First-principles data

InAlSb2 (indium aluminum antimonide) (P-4m2); HSE06+D3; cell volume V 122.5 Å³; number of formula units Z 1
Mg2Ge (magnesium germanide) (P4/nmm); r2SCAN; unit cell volume (6 atoms) 121.3 Å³; volume per atom 20.22 Å³